{"formula": "orthorhombic Sr2PtRhN2", "sg": "Pmmm", "xc": "r2SCAN meta-GGA", "shear modulus G [GPa]": 50.4, "modulus of elasticity [GPa]": 131, "Poisson's ratio": 0.30, "D_calc [g cm⁻³]": 7.46, "incompressibility K [GPa]": 97.1, "universal anisotropic index": 2.4}
{"formula": "orthorhombic Li5BO4", "sg": "Pmmn", "xc": "r2SCAN meta-GGA", "shear modulus G [GPa]": 64, "modulus of elasticity [GPa]": 160}